* monoclinic NiTeO₄ (No. 14), at 600 kelvin: r2SCAN+U lattice contribution to the thermal conductivity along a within one grain of size 100 nm 5.3 W m⁻¹ K⁻¹, grain-interior phonon thermal conductivity parallel to b at 100 nm grain size 6.0 W m⁻¹ K⁻¹, phonon thermal conductivity in the c direction inside one 100 nm grain 8.0 W m⁻¹ K⁻¹